{"compound": "Cs2RuCl6 (cesium hexachlororuthenate)", "space_group": "Fm-3m, #225", "method": "HSE06", "calculated band gap [eV]": 1.74}